At the DFT (r2SCAN) level, the (100) surface of FeCoSn2 [No. 10] (top layer half a plane of Fe, then Co) shows a surface energy σ of 1.20 J/m².

At the r²SCAN+U level, the (20-1) surface of Cu2Ta4O11 [No. 15] shows a surface energy σ of 1.26 J/m².

According to r²SCAN+rVV10, the (10-14) surface of KGdS2 [No. 166] (top layer S, then KGd) has a surface energy σ of 0.55 J/m².

At the DFT (r2SCAN) level, the (10-11) surface of Nb2PtGa3 [No. 194] (top layer half a plane of Pt, then 2 Ga) shows a surface energy σ of 1.87 J/m².

According to r²SCAN+rVV10, the (010) surface of Mg2MnTe3 [No. 9] (top layer MgMnTe2, then Mg2Te2) has a surface energy σ of 0.50 J/m².

According to DFT (r2SCAN), the (210) surface of LaGe [No. 62] has a surface energy σ of 0.81 J/m².

According to DFT (r2SCAN), the (112) surface of Zr2Ir [No. 140] has a surface energy σ of 2.02 J/m².

At the r²SCAN+U level, the (01-1) surface of Na2MnP2O7 [P-1] (ending in NaO over O) shows a surface energy σ of 0.41 J/m².